First-principles data

Task: estimate the r2SCAN+rVV10 with HSE06 band edges result for In at the Sn position (In_Sn) in Sn2PaK3S6 (C2/m).
Answer: (+1/0) charge transition level above the VBM 0.99 eV, (+1/0) charge transition level below the CBM 1.06 eV, (0/−1) charge transition level above the VBM 1.01 eV and (0/−1) charge transition level below the CBM 1.05 eV

Task: estimate the hybrid DFT (HSE06) result for Li on Sr's site in Sr2Bi2O5 (P21/m) (site 2e at 0.11 0.25 0.15) (remark: further charges may be stable).
Answer: (0/−1) charge transition level above the VBM 0.97 eV and (0/−1) charge transition level below the CBM 2.24 eV

Task: estimate the r2SCAN with HSE06 band edges result for antisite As on the Se sublattice (As_Se) in Al3CuAs2Se2 (P-4m2).
Answer: (0/−1) charge transition level above the VBM 0.43 eV and (0/−1) charge transition level below the CBM 1.59 eV

Q: What does hybrid DFT (HSE06) give for a F monovacancy (V_F) in cubic potassium hexafluoroantimonate (remark: By its imaginary polar vibration the perfect crystal would distort at 0 K, and these numbers are for the undistorted form)?
A: The (+1/0) charge transition level above the VBM is 4.68 eV, the (+1/0) charge transition level below the CBM is 3.11 eV, the (0/−1) charge transition level above the VBM is 5.59 eV and the (0/−1) charge transition level below the CBM is 2.20 eV.